Calculated properties

Compound & Space group & Theory & Remark & Electrons' part of the Pockels coefficient (r33) [pm/V] & Electrons' part of the Pockels coefficient (r13) [pm/V] & Electrons' part of the Pockels coefficient (r51) [pm/V] & Electrons' part of the Pockels coefficient (r22) [pm/V] \\
\hline
zinc oxide & R3m & r²SCAN & signs depend on the cell's orientation & 4.81 & -2.09 & -2.07 & 1.06 \\